With TM, we obtain for triclinic Cu<sub>4</sub>Ge<sub>2</sub>Se<sub>5</sub>S (P1) (remark: doubtful: it includes the strain energy of another functional's geometry) an alloy formation enthalpy from the Cc parent compounds Cu<sub>2</sub>GeSe<sub>3</sub> and Cu<sub>2</sub>GeS<sub>3</sub> of 10.05 meV atom⁻¹.